First-principles data

SrNiPdAlSi (Pma2)
functional: DFT (PBEsol)
formation energy: -0.64 eV/atom

Zn6Sb (P4/mmm)
functional: r2SCAN meta-GGA
formation energy: 0.07 eV/atom

double perovskite Ba2MgMoO6
functional: LAK
remark: doubtful: it includes the strain energy of another functional's geometry
formation energy: -2.94 eV/atom

WPdNi6 (P4/mmm)
functional: r2SCAN meta-GGA
formation energy: 0.00 eV/atom

CaIr6Al12 (R-3m)
functional: r2SCAN meta-GGA
formation energy: -0.76 eV/atom

BiSbSSe2 (Cm)
functional: r²SCAN+D3(BJ)
formation energy: -0.37 eV/atom

CaRh2Ga5 (Immm)
functional: r2SCAN meta-GGA
formation energy: -0.58 eV/atom

SrAl4S7 (C2/c)
functional: DFT (PBEsol)
formation energy: -1.27 eV/atom

LaPtBiO6 (P312)
functional: HSE06 hybrid DFT
formation energy: -1.59 eV/atom

Zr2Mn3Fe (Ama2)
functional: r2SCAN meta-GGA
formation energy: -0.11 eV/atom

Li3NbO3 (Pmn2_1)
functional: r2SCAN meta-GGA
formation energy: -2.29 eV/atom

HRhS2 (Pmn2_1)
functional: r²SCAN+rVV10
formation energy: -0.48 eV/atom

RbYCuSe3 (P21/m)
functional: r²SCAN+rVV10
formation energy: -1.37 eV/atom

La2MgPt2 (P4/mbm)
functional: r2SCAN meta-GGA
formation energy: -1.05 eV/atom

Cs3PaPu2S6 (C2/m)
functional: r²SCAN+rVV10
formation energy: -1.90 eV/atom

Ni4GaAl2 (I4/mmm)
functional: r2SCAN meta-GGA
formation energy: -0.49 eV/atom

nickel niobate (Pbcn)
functional: DFT (PBE)
formation energy: -2.22 eV/atom

Sr2CaNi3Si6 (C2/m)
functional: MS-PBEl
formation energy: -0.47 eV/atom

CuAl2O4 (P-42m)
functional: MACE-MPA-0 (machine-learned potential)
formation energy: -2.27 eV/atom
expt.: CuAl2O4 (Fd-3m): formation enthalpy = -1823 kJ/mol (298 K)

VRh2Zn (P4/mmm)
functional: r2SCAN meta-GGA
formation energy: -0.45 eV/atom

cadmium metasilicate (R-3)
functional: DFT-LDA
formation energy: -2.50 eV/atom
expt.: CdSiO3 (phase not stated): formation enthalpy = -283.9 kcal/mol (298 K)

Zr2NbC3 (Pnma)
functional: r2SCAN meta-GGA
formation energy: -0.89 eV/atom

Li3BaSr2Bi3 (P6_3/mcm)
functional: r²SCAN+rVV10
formation energy: -1.00 eV/atom

Ba4Y2Cu5PdO14 (Fmmm)
functional: r2SCAN meta-GGA
formation energy: -2.04 eV/atom

SrAl2(PO4)2F2 (P2_12_12_1)
functional: r2SCAN meta-GGA
formation energy: -3.17 eV/atom

VCr2CoRh4 (I4/mmm)
functional: SevenNet-0 (machine-learned potential)
formation energy: -0.12 eV/atom

PHF4 (Pbcm)
functional: r²SCAN+rVV10
formation energy: -2.28 eV/atom

Mg3Ni7B2 (R-3m)
functional: r2SCAN meta-GGA
formation energy: -0.30 eV/atom

Ca2MgSe3 (Immm)
functional: PBEsol+D3(BJ)
remark: doubtful: it includes the strain energy of another functional's geometry
formation energy: -1.79 eV/atom

Tl2PuSnTe4 (P2/m)
functional: r²SCAN+rVV10
formation energy: -0.65 eV/atom

tin(II) sulfide (Im-3)
functional: r²SCAN+rVV10
formation energy: -0.32 eV/atom
expt.: SnS (Pnma): formation enthalpy = -100 kJ/mol, or -0.518 eV/atom (298 K)

Ba2CaRuSb3 (Cmcm)
functional: r2SCAN meta-GGA
formation energy: -0.70 eV/atom